First-principles data

## orthorhombic LaMgSi (Pnma)
r2SCAN meta-GGA results
conventional cell volume: 293.2 Å³
number of atoms in the cell: 12

## orthorhombic GaO (Immm)
DFT (PBEsol) results
cell volume V (8 atoms): 107.3 Å³